DFT results

With DFT (r2SCAN), we obtain for orthorhombic TiMo2TaSi4 (space group Pmm2) (+2.4% biaxial strain parallel to (100)) a distance from silicon to the furthest atom in its first coordination sphere of 3.047 Å and a perpendicular strain ε⊥ along the (100) normal of -2.438 %.